Calculated properties

## antiperovskite InNi₃N
r2SCAN meta-GGA results
cell volume V (5 atoms): 56.50 Å³
volume per atom: 11.30 Å³

## ReMoO6 (Pmm2)
DFT (PBEsol) results
cell volume V (Z = 1): 108.1 Å³

## Si₂SeO₃ (C2, monoclinic)
r2SCAN meta-GGA results
cell volume V: 210.6 Å³
number of formula units Z: 2

## TiBi₅Si₅BO₂₁ (P1, triclinic)
B3LYP results
cell volume V: 438.6 Å³
number of formula units Z: 1
volume per atom: 13.29 Å³